Calculated properties

## Ce1 Li2 S1 Se2 (Cmmm, orthorhombic)
r²SCAN results
VB1–VB2 splitting: 0.43 eV

## Mg2VN3 (magnesium vanadium nitride) (C2/c, monoclinic), (110)-oriented surface, terminated by Mg over N and Mg, from the bulk band edges
r²SCAN results
valence band maximum below the vacuum level: 3.46 eV

## Ga5 In1 N5 Sb1 (P3m1, trigonal), neutral Ga vacancy (site 3 of 5), 36 atoms per supercell, pure elements as reference
GGA-PBEsol results
formation energy E_f: 6.34 eV

## Tm-Pt-Sn compound TmPt2Sn (P63/mmc, hexagonal)
r²SCAN results
optical absorption per unit volume of a small spherical particle in water between 400 and 700 nm: 22 μm²/μm³
optical absorption per unit volume of a small spherical particle in water between 700 and 1350 nm: 5.6 μm²/μm³

## Yb (Im-3m, cubic)
r²SCAN results
ωp: 2.97 eV
Fermi velocity vF (rms): 3.59 ×10⁵ m/s
bulk resistivity × electron mean free path: 21.7 ×10⁻¹⁶ Ω m²

## α-SnWO4 (010) with a rhombohedral PdCoO2 (0001) overlayer
r²SCAN+rVV10 results
remark: this method failed a lab check: work of separation
W_sep: 1.74 J/m^2

## CuMg30NiO32 (copper magnesium nickel oxide) (P4/mmm, tetragonal)
r²SCAN+U results
hole effective mass in the ab plane: 17 m_0

## FeAu2Ga (Fm-3m)
PBEsol+DMFT results
remark: not the ground state
largest local d moment surviving at long times in the paramagnet: 2.618 μ_B
largest instantaneous d-shell moment m_inst: 2.761 μ_B

## Ba4InP4 (barium indium phosphide) (P42/nmc, tetragonal), (001)-oriented surface, terminated by 2 Ba over 2 P
r²SCAN+rVV10 results
electron work function: 3.72 eV

## Nb-Co compound NbCo3 (R-3m, rhombohedral)
MACE-MPA-0 (machine-learned potential) results
remark: without LO-TO splitting
highest phonon wavenumber at q = 0 (without LO–TO splitting): 263 1/cm

## B3 Li1 O9 Sr1 Y2 (P321, trigonal)
r²SCAN results
average atomic basin volume of lithium from Bader analysis: 2.8 Å^3
average atomic basin volume of strontium from Bader analysis: 16.4 Å^3
average atomic basin volume of yttrium from Bader analysis: 12.2 Å^3
average atomic basin volume of boron from Bader analysis: 1.7 Å^3
average atomic basin volume of oxygen from Bader analysis: 15.5 Å^3

## Bi4 S1 Se5 (C2/m, monoclinic), electron transport
HSE06 with spin–orbit coupling results
maximum S²σ/τ at 300 K: 6.2 ×10¹⁰ W/(m K² s)
maximum S²σ/τ at 600 K: 17 ×10¹⁰ W/(m K² s)
maximum S²σ/τ at 900 K: 27 ×10¹⁰ W/(m K² s)